| crystal | functional | total spin moment per formula unit [μB] |
|---|---|---|
| half-Heusler SnCoTi | rev-vdW-DF2 | 0.00 |